Crystal & Space group & Theory & Result \\
\hline
K$_2$ZnGeBr$_6$ & R3, rhombohedral & HSE06 & calculated direct band gap 3.59 eV; calculated E$_g$ (with SOC) 3.51 eV \\
In$_2$SiS$_3$ & P$\bar{1}$, triclinic & HSE06 & calculated direct band gap 2.08 eV \\